{"formula": "CuMoHf", "sg": "P4/nmm, no. 129", "xc": "r²SCAN", "position of the reflectivity dip [nm]": 690, "reflectance at the dip [%]": 49}
{"formula": "Ru2LaSi2N", "sg": "I4/mmm, no. 139", "xc": "r²SCAN", "position of the reflectivity dip [nm]": 570, "reflectance at the dip [%]": 39}
{"formula": "Ca3N4", "sg": "C2/m, no. 12", "xc": "r²SCAN", "position of the reflectivity dip [nm]": 530, "reflectance at the dip [%]": 33}
{"formula": "IrV2C", "sg": "R3m, no. 160", "xc": "r²SCAN", "position of the reflectivity dip [nm]": 500, "reflectance at the dip [%]": 61}
{"formula": "In4IrRuSr2", "sg": "Amm2, no. 38", "xc": "r²SCAN", "position of the reflectivity dip [nm]": 430, "reflectance at the dip [%]": 43}
{"formula": "GaZn2La4", "sg": "R-3m, no. 166", "xc": "r²SCAN", "position of the reflectivity dip [nm]": 550, "reflectance at the dip [%]": 57}
{"formula": "Au2EuSi2", "sg": "I4/mmm, no. 139", "xc": "r²SCAN", "position of the reflectivity dip [nm]": 650, "reflectance at the dip [%]": 44}
{"formula": "Pt3Sc4Ge", "sg": "R-3m, no. 166", "xc": "r²SCAN", "position of the reflectivity dip [nm]": 440, "reflectance at the dip [%]": 33}
{"formula": "Ca4Al3Si", "sg": "Pmm2", "xc": "r²SCAN", "position of the reflectivity dip [nm]": 740, "reflectance at the dip [%]": 47}
{"formula": "Cr2GeS4", "sg": "Fd-3m, no. 227", "xc": "r²SCAN", "position of the reflectivity dip [nm]": 620, "reflectance at the dip [%]": 28}
{"formula": "LaPd8Au4", "sg": "I4/mmm", "xc": "r²SCAN", "position of the reflectivity dip [nm]": 430, "reflectance at the dip [%]": 51}
{"formula": "Mn3Ti3Ge2Si", "sg": "P-62m, no. 189", "xc": "r²SCAN", "position of the reflectivity dip [nm]": 510, "reflectance at the dip [%]": 44}
{"formula": "GaAu2Mg7", "sg": "P3m1, no. 156", "xc": "r²SCAN", "position of the reflectivity dip [nm]": 700, "reflectance at the dip [%]": 54}
{"formula": "Sc3PtAl3Sn2", "sg": "P-62m", "xc": "r²SCAN", "position of the reflectivity dip [nm]": 440, "reflectance at the dip [%]": 45}
{"formula": "CuSc2Sb", "sg": "Amm2, no. 38", "xc": "r²SCAN", "position of the reflectivity dip [nm]": 650, "reflectance at the dip [%]": 40}
{"formula": "ZnPt5Ge", "sg": "P4/mmm, no. 123", "xc": "r²SCAN", "position of the reflectivity dip [nm]": 620, "reflectance at the dip [%]": 58}
{"formula": "TaZr3Hf3N8", "sg": "R-3m, no. 166", "xc": "r²SCAN", "position of the reflectivity dip [nm]": 470, "reflectance at the dip [%]": 4}
{"formula": "Sn2MgSc", "sg": "P4/mmm, no. 123", "xc": "r²SCAN", "position of the reflectivity dip [nm]": 410, "reflectance at the dip [%]": 51}
{"formula": "In2Ag3Ca", "sg": "P63/mmc, no. 194", "xc": "r²SCAN", "position of the reflectivity dip [nm]": 630, "reflectance at the dip [%]": 66}
{"formula": "La2CaSbN", "sg": "P4/mmm, no. 123", "xc": "r2SCAN+rVV10", "position of the reflectivity dip [nm]": 570, "reflectance at the dip [%]": 12}
{"formula": "Ru3ThB2", "sg": "P6/mmm, no. 191", "xc": "r²SCAN", "position of the reflectivity dip [nm]": 450, "reflectance at the dip [%]": 45}
{"formula": "IrRu2La5", "sg": "I4/mcm, no. 140", "xc": "r²SCAN", "position of the reflectivity dip [nm]": 390, "reflectance at the dip [%]": 55}
{"formula": "ordered SrAg2In1.5Al0.5", "sg": "P-4m2, no. 115", "xc": "r²SCAN", "position of the reflectivity dip [nm]": 400, "reflectance at the dip [%]": 40}
{"formula": "MnScP", "sg": "P-62m, no. 189", "xc": "r²SCAN", "position of the reflectivity dip [nm]": 460, "reflectance at the dip [%]": 36}